K2SnNb3O9 (P3m1) | r²SCAN | root-mean-square Fermi velocity: 5.05 10⁵ m/s
Li6Cd3In (P21/m) | r²SCAN | root-mean-square Fermi velocity: 7.77 10⁵ m/s | plasma frequency along a: 4.76 eV | plasma frequency along b: 5.66 eV | plasma frequency along c: 4.46 eV
Zr2AlN MAX phase | r²SCAN | root-mean-square Fermi velocity: 5.33 10⁵ m/s | plasma frequency along a: 4.27 eV | plasma frequency along b: 4.27 eV | plasma frequency along c: 3.77 eV
Pt2Au4Zn (I4/mmm) | r²SCAN | root-mean-square Fermi velocity: 10.87 10⁵ m/s | plasma frequency along a: 7.50 eV | plasma frequency along b: 7.50 eV | plasma frequency along c: 7.86 eV